DFT results

formula  space group  theory  result
Gd7Pd3  P63mc, no. 186  DFT (r2SCAN)  cell volume (Z = 2) 553.6 Å³; volume per atom 27.68 Å³
CsCl-type BaTe  -  DFT (r2SCAN)  unit cell volume 76.33 Å³; number of formula units Z 1
Nb2Pt3  I4/mmm, no. 139  PET-OMAD-S (machine-learned potential)  cell volume V 156.9 Å³; number of atoms in the cell 10
Li2AgBr3  C2/m  SevenNet-0+D3(BJ) (machine-learned potential)  cell volume 508.4 Å³; number of atoms in the cell 24
WTeO6  Pmma, no. 51  MACE-MPA-0 (machine-learned potential)  conventional cell volume 227.9 Å³; number of atoms in the cell 16
IrPtAl4  C2/m, no. 12  DFT-PBEsol  conventional cell volume (12 atoms) 171.3 Å³
La2Co8AlGa  Immm, no. 71  DFT (r2SCAN)  conventional cell volume 373.1 Å³; number of formula units Z 2
Sr2ZnWO6  P21/c  DFT (r2SCAN)  cell volume V (20 atoms) 250.0 Å³
ScMn4Si2  P42/mnm, no. 136  DFT (r2SCAN)  volume of the conventional unit cell 204.1 Å³; number of formula units Z 2; volume per atom 14.58 Å³
HfTiS3Se  Cm, no. 8  rev-vdW-DF2  unit cell volume 254.8 Å³; number of formula units Z 2
GeSn5N8  Pm, no. 6  DFT-PBE  unit-cell volume (14 atoms) 227.1 Å³; volume per atom 16.22 Å³
Co2NiCu2  R-3m, no. 166  SevenNet-0 (machine-learned potential)  volume of the unit cell (hexagonal axes) 169.1 Å³; number of formula units Z 3; volume per atom 11.27 Å³
Cu5CdVO6  Cc  PBE+U  cell volume 614.1 Å³; number of atoms in the cell 52
SrCaZr2O6  I-42m, no. 121  DFT (LDA)  cell volume 260.3 Å³; number of formula units Z 2; volume per atom 13.01 Å³
V5CrPd2  P-4m2, no. 115  SevenNet-l3i5 (machine-learned potential)  volume of the unit cell (Z = 1) 110.2 Å³; volume per atom 13.78 Å³
ZrNbN2  R-3m, no. 166  DFT (r2SCAN)  unit cell volume (hexagonal axes) 136.3 Å³; number of atoms in the cell 12
Na2AcYSe4  P2/m, no. 10  DFT (r2SCAN)  volume of the conventional unit cell (8 atoms) 225.3 Å³; volume per atom 28.17 Å³
ScNiPb  P-62m, no. 189  DFT (r2SCAN)  unit cell volume 166.1 Å³; number of formula units Z 3
Cd2SSe  P4/nmm, no. 129  vdW-DF  unit cell volume 190.0 Å³; number of formula units Z 2; volume per atom 23.75 Å³
InGaAs2  P3m1, no. 156  PET-MAD-S 1.6 (machine-learned potential)  conventional cell volume 205.3 Å³; number of formula units Z 2; volume per atom 25.67 Å³
TaSe2  P-6m2, no. 187  rVV10  cell volume V 273.8 Å³; number of atoms in the cell 12
Fe2AlGaGe2  P4mm  DFT-PBEsol  unit cell volume 83.95 Å³; number of formula units Z 1
SrAl5  P6/mmm  DFT (r2SCAN)  unit cell volume (Z = 1) 124.0 Å³
L10 TiAl  -  MS2  cell volume V 32.14 Å³; number of atoms in the cell 2
V5C2  P-1, no. 2  DFT (r2SCAN)  unit cell volume (14 atoms) 157.9 Å³; volume per atom 11.28 Å³
Y2Tc3Ru  P63/mmc, no. 194  DFT (r2SCAN)  volume of the conventional unit cell (Z = 2) 217.3 Å³
Ba2CuO2Br  R-3m, no. 166  DFT-PBE  unit cell volume (hexagonal axes, 18 atoms) 479.5 Å³
RuSi  R-3m, no. 166  PET-OMAD-S (machine-learned potential)  unit cell volume (hexagonal axes, 6 atoms) 73.83 Å³
LiH4BO4  I-4, no. 82  DFT (r2SCAN)  conventional cell volume (Z = 2) 153.0 Å³
AlPO4  C2221, no. 20  r2SCAN+D4  volume of the unit cell 332.6 Å³; number of atoms in the cell 24
Fe2WMoO8  P2, no. 3  DFT-PBE  volume of the unit cell (12 atoms) 133.6 Å³; volume per atom 11.13 Å³
NiTeO2  R-3m, no. 166  r2SCAN+U  cell volume (hexagonal axes) 160.1 Å³; number of atoms in the cell 12